DFT results

| Crystal | Symmetry | System | Functional | Electronic DOS in a window of about ±0.2 eV centered on the Fermi energy [states/eV per atom] |
|---|---|---|---|---|
| B20 nickel monosilicide | No. 198 | - | r²SCAN | 0.311 |
| Ba-Mg compound BaMg3 | No. 225 | (110) facet, 11.0 Å slab | TM | 0.839 |